According to PBEsol, BFe₆Ge₂ (P6̄2m) has a phonon-limited resistivity at 300 K of 23.0 μΩ cm.
At the r2SCAN+U+rVV10 level, the (001) F₁₂MnO₂Rb₂Zr₃ surface (Imm2) shows a surface energy of 0.45 J/m2.
At the r2SCAN+rVV10 shifted to the HSE06 gap level, Cl₆KPuSc (P3̄1c) shows a refractive index at long wavelengths of 2.20, an electronic permittivity of 4.85, a birefringence at long wavelengths of 0.653, a birefringence at 589 nm of 1.705, an onset of direct absorption at 1 per μm of 1.12 eV and a calculated onset above band gap of 0.03 eV.
At the r2SCAN with HSE06 band edges level, a K dopant on a Ba site (K(Ba)) in Ba₂O₆SrW (R3̄) shows a transition level above valence band (0/-1) of 1.17 eV and a transition level below conduction band (0/-1) of 3.27 eV.
At the BEEF-vdW level, Ag₃Co₄ (R3̄m) shows a net magnetic moment of 0.97 μB/atom.
According to r2SCAN + SOC, C₁₆H₂₀O₃S (Cc) has a valence spin splitting of 0.00 meV and a conduction spin splitting of 0.00 meV.
According to r2SCAN+rVV10, C₁₆H₁₆BrNO (P2₁) has a calculated least direct gap of 3.63 eV.
According to r2SCAN, Ag3F4 (I-42d) has an electron mass (in the ab plane) of 7.4 m_e and an electron mass (along c) of 4.9 m_e.
At the PBEsol+DMFT level, C₁₆H₂₄I₄CuN₂ (C2) (remark: doubtful: the run may have ended in a false, metastable or unconverged electronic or spin state) shows a calculated band gap of 0.00 eV.
According to r2SCAN + SOC, valence-band holes in CrCu₂S₄ (I4̄2m) (remark: The undoped crystal's own electrons and holes change the coefficient by 10 μV/K or more up to 10¹⁹ per cm³ at 600 K and up to 10²⁰ at 900 K, and the second set's often at heavier doping and lower temperature too. Those values hang on the gap, and on giving electrons and holes the same relaxation time. r2SCAN usually makes a gap too narrow. HSE06 gives these bands a gap of 1.15 eV) has a highest power factor over relaxation time (300 K) of 12 ×10¹⁰ W/(m K² s), a highest power factor over relaxation time (600 K) of 29 ×10¹⁰ W/(m K² s) and a highest power factor over relaxation time (900 K) of 48 ×10¹⁰ W/(m K² s).
At the r2SCAN level, the (0001) Li₄PdSn surface (P3m1) shows a surface energy of 0.58 J/m2.
At the r2SCAN level, Ca₄CuIr (C2/c) shows a states at Fermi level with spin-orbit coupling of 0.53 per eV per atom and a cohesive energy with spin-orbit coupling of 3.30 eV/atom.